| crystal | symmetry | method | remark | result |
|---|---|---|---|---|
| Cs2 K2 Te4 Ti1 | C222 | HSE | doubtful: it includes the strain energy of another functional's geometry | formation energy from the elements -1.08 eV/atom |
| film of AlInP2(100) [zincblende (110)] on InGaAs2(100) [zincblende (110)], fit 2 | - | HSE | not checked against measurements | valence band offset E_v(AlInP2) − E_v(InGaAs2) -0.82 eV; conduction band offset E_c(AlInP2) − E_c(InGaAs2) 0.77 eV |